Calculated properties

compound  symmetry  experiment  method  remark  result
Co3Ge4IrNi4  P3m1  -  MACE-MPA-0 (machine-learned potential)  -  elastic constant C11 245.8 GPa; elastic constant C12 207.2 GPa; elastic constant C13 122.3 GPa; elastic constant C33 181.0 GPa; elastic constant C44 27.20 GPa
AgCs3MoO8W  P3m1  -  PET-OMat-S (machine-learned potential)  doubtful: the cell is unstable against strain in DFT  elastic constant C11 21.58 GPa; elastic constant C12 34.17 GPa; elastic constant C13 9.83 GPa; elastic constant C33 57.65 GPa; elastic constant C44 -2.10 GPa
K3TaSeTe3  R3m  -  DFT (PBEsol)  -  elastic constant C11 19.64 GPa; elastic constant C12 11.44 GPa; elastic constant C13 9.99 GPa; elastic constant C33 27.31 GPa; elastic constant C44 6.15 GPa
bcc Na  -  C11 7 GPa (single crystal, 300 K)  LAK  -  elastic constant C11 8.7 GPa